Within r²SCAN, Ti2Fe (space group Cmcm) is found to have an electron occupation of the 3d subshell per titanium atom of 3.0, a barycentre of the filled part of the Ti 3d band referenced to the Fermi energy of -1.78 eV, an electron occupation of the 3d subshell per iron atom of 7.0 and a barycentre of the filled part of the Fe 3d band referenced to the Fermi energy of -1.98 eV.

Within r²SCAN, Ca2ScPd4Ga3 (space group P-4m2) is found to have an electron occupation of the 3d subshell per scandium atom of 1.8, a barycentre of the filled part of the Sc 3d band referenced to the Fermi energy of -2.26 eV, an electron occupation of the 4d subshell per palladium atom of 9.3, a barycentre of the filled part of the Pd 4d band referenced to the Fermi energy of -3.57 eV, an electron occupation of the 4s subshell per gallium atom of 1.4 and a barycentre of the filled part of the Ga 4s band referenced to the Fermi energy of -6.61 eV.

Within r²SCAN, Y2Cu2SnSi (space group P-6m2) is found to have an electron occupation of the 4d subshell per yttrium atom of 2.1, a barycentre of the filled part of the Y 4d band referenced to the Fermi energy of -2.61 eV, an electron occupation of the 3d subshell per copper atom of 9.7, a barycentre of the filled part of the Cu 3d band referenced to the Fermi energy of -3.46 eV, an electron occupation of the 5s subshell per tin atom of 1.3 and a barycentre of the filled part of the Sn 5s band referenced to the Fermi energy of -8.07 eV.

C26H38Ge2N4 (space group P-1) was studied in r²SCAN+rVV10, where its electron occupation of the 2p subshell per nitrogen atom equals 3.6, its nitrogen 2p band centre (filled states only, valence band top at zero) equals -4.97 eV, its electron occupation of the 1s subshell per hydrogen atom equals 0.7, its hydrogen 1s band centre (filled states only, valence band top at zero) equals -5.76 eV, its electron occupation of the 4s subshell per germanium atom equals 1.6 and its germanium 4s band centre (filled states only, valence band top at zero) equals -5.60 eV.

Within r²SCAN, YMg5Pt6 (space group P2/m) is found to have an electron occupation of the 4d subshell per yttrium atom of 2.4, a barycentre of the filled part of the Y 4d band referenced to the Fermi energy of -3.44 eV, an electron occupation of the 5d subshell per platinum atom of 9.3 and a barycentre of the filled part of the Pt 5d band referenced to the Fermi energy of -3.43 eV.

Within r²SCAN, La21Fe8Sn7C12 (space group Fm-3m) is found to have an electron occupation of the 5s subshell per tin atom of 1.4, a barycentre of the filled part of the Sn 5s band referenced to the Fermi energy of -6.63 eV, an electron occupation of the 5p subshell per tin atom of 3.2, a barycentre of the filled part of the Sn 5p band referenced to the Fermi energy of -1.19 eV, an electron occupation of the 2p subshell per carbon atom of 3.3 and a barycentre of the filled part of the C 2p band referenced to the Fermi energy of -2.94 eV.

Within r²SCAN, La2Mg4CoIr (space group Amm2) is found to have an electron occupation of the 5d subshell per iridium atom of 8.4 and a barycentre of the filled part of the Ir 5d band referenced to the Fermi energy of -2.39 eV.

Within r²SCAN+rVV10, Tl2Y2ZrSe6 (space group C2/m) is found to have an electron occupation of the 6s subshell per thallium atom of 1.9, a thallium 6s band centre (filled states only, valence band top at zero) of -4.68 eV, an electron occupation of the 6p subshell per thallium atom of 0.9, an electron occupation of the 4d subshell per yttrium atom of 1.8, an electron occupation of the 4d subshell per zirconium atom of 2.6 and an electron occupation of the 4p subshell per selenium atom of 4.6.

TiCo2Sn2 (space group Pmmn) was studied in r²SCAN, where its electron occupation of the 5p subshell per tin atom equals 2.9 and its barycentre of the filled part of the Sn 5p band referenced to the Fermi energy equals -3.64 eV.

Within r²SCAN, SrZn2InAl (space group I4mm) is found to have an electron occupation of the 3p subshell per aluminum atom of 3.1 and a barycentre of the filled part of the Al 3p band referenced to the Fermi energy of -2.36 eV.

Within r²SCAN+rVV10, KYMgSe3 (space group Cmcm) is found to have an electron occupation of the 3p subshell per potassium atom of 6.0, a potassium 3p band centre (filled states only, valence band top at zero) of -13.13 eV, an electron occupation of the 4d subshell per yttrium atom of 1.8, an electron occupation of the 4p subshell per selenium atom of 5.0 and a selenium 4p band centre (filled states only, valence band top at zero) of -1.53 eV.

InAlS3 (space group P61) was studied in r²SCAN, where its electron occupation of the 5s subshell per indium atom equals 0.9, its indium 5s band centre (filled states only, valence band top at zero) equals -5.50 eV, its electron occupation of the 5p subshell per indium atom equals 1.5, its electron occupation of the 3p subshell per aluminum atom equals 1.6, its electron occupation of the 3p subshell per sulfur atom equals 4.7 and its sulfur 3p band centre (filled states only, valence band top at zero) equals -1.92 eV.

Within r²SCAN, La3Co3In (space group Cmcm) is found to have an electron occupation of the 5s subshell per indium atom of 1.2, a barycentre of the filled part of the In 5s band referenced to the Fermi energy of -5.78 eV, an electron occupation of the 5p subshell per indium atom of 2.3 and a barycentre of the filled part of the In 5p band referenced to the Fermi energy of -1.90 eV.

Cr3NiB2 (space group Fmm2) was studied in r²SCAN, where its electron occupation of the 3d subshell per chromium atom equals 5.1, its barycentre of the filled part of the Cr 3d band referenced to the Fermi energy equals -2.52 eV, its electron occupation of the 3d subshell per nickel atom equals 8.7, its barycentre of the filled part of the Ni 3d band referenced to the Fermi energy equals -2.85 eV, its electron occupation of the 2p subshell per boron atom equals 2.6 and its barycentre of the filled part of the B 2p band referenced to the Fermi energy equals -4.71 eV.

half-Heusler NbCoSb (space group F-43m) was studied in r²SCAN, where its electron occupation of the 5p subshell per antimony atom equals 3.6 and its barycentre of the filled part of the Sb 5p band referenced to the Fermi energy equals -4.91 eV.

Within r²SCAN+U, LaCu3O4 (space group Pm-3n) is found to have an electron occupation of the 2p subshell per oxygen atom of 4.9 and a barycentre of the filled part of the O 2p band referenced to the Fermi energy of -4.03 eV.

Li2La2O2TeSe (space group P4mm) was studied in r²SCAN, where its electron occupation of the 5d subshell per lanthanum atom equals 1.3, its lanthanum 5d band centre (filled states only, valence band top at zero) equals -3.10 eV, its electron occupation of the 4f subshell per lanthanum atom equals 0.2, its lanthanum 4f band centre (filled states only, valence band top at zero) equals -2.31 eV, its electron occupation of the 2p subshell per oxygen atom equals 4.7 and its oxygen 2p band centre (filled states only, valence band top at zero) equals -2.94 eV.

GaC4N2H4Cl3 (space group C2/c) was studied in r²SCAN+rVV10, where its electron occupation of the 4s subshell per gallium atom equals 0.8, its gallium 4s band centre (filled states only, valence band top at zero) equals -6.99 eV, its electron occupation of the 4p subshell per gallium atom equals 1.0, its gallium 4p band centre (filled states only, valence band top at zero) equals -2.52 eV, its electron occupation of the 2p subshell per carbon atom equals 2.7 and its carbon 2p band centre (filled states only, valence band top at zero) equals -4.82 eV.

Within r²SCAN+rVV10, MnRhTe4 (space group P2/m) is found to have an electron occupation of the 5p subshell per tellurium atom of 4.2 and a barycentre of the filled part of the Te 5p band referenced to the Fermi energy of -3.14 eV.

MnScWO6 (space group P42nm) was studied in r²SCAN+U, where its electron occupation of the 3d subshell per manganese atom equals 4.9, its manganese 3d band centre (filled states only, valence band top at zero) equals -3.78 eV, its electron occupation of the 3d subshell per scandium atom equals 1.1, its scandium 3d band centre (filled states only, valence band top at zero) equals -3.89 eV, its electron occupation of the 5d subshell per tungsten atom equals 2.9 and its tungsten 5d band centre (filled states only, valence band top at zero) equals -5.30 eV.

Within r²SCAN+rVV10, Th2IrBr2 (space group R-3m) is found to have an electron occupation of the 4p subshell per bromine atom of 5.3 and a barycentre of the filled part of the Br 4p band referenced to the Fermi energy of -4.67 eV.

C19H12F5NO2S (space group P-1) was studied in r²SCAN+rVV10, where its electron occupation of the 2p subshell per carbon atom equals 2.7, its carbon 2p band centre (filled states only, valence band top at zero) equals -5.12 eV, its electron occupation of the 1s subshell per hydrogen atom equals 0.7, its hydrogen 1s band centre (filled states only, valence band top at zero) equals -5.77 eV, its electron occupation of the 2p subshell per oxygen atom equals 4.8 and its oxygen 2p band centre (filled states only, valence band top at zero) equals -3.86 eV.

LaNiRhGa2 (space group P4/nmm) was studied in r²SCAN, where its electron occupation of the 5d subshell per lanthanum atom equals 2.1, its barycentre of the filled part of the La 5d band referenced to the Fermi energy equals -2.71 eV, its electron occupation of the 4f subshell per lanthanum atom equals 0.2, its barycentre of the filled part of the La 4f band referenced to the Fermi energy equals -1.75 eV, its electron occupation of the 3d subshell per nickel atom equals 8.9 and its barycentre of the filled part of the Ni 3d band referenced to the Fermi energy equals -1.77 eV.

Within r²SCAN+U, Ba2Ni2ClF7 (space group P21/m) is found to have an electron occupation of the 5p subshell per barium atom of 6.0, a barium 5p band centre (filled states only, valence band top at zero) of -9.65 eV, an electron occupation of the 3d subshell per nickel atom of 8.2, a nickel 3d band centre (filled states only, valence band top at zero) of -1.73 eV, an electron occupation of the 3p subshell per chlorine atom of 5.7 and a chlorine 3p band centre (filled states only, valence band top at zero) of -1.37 eV.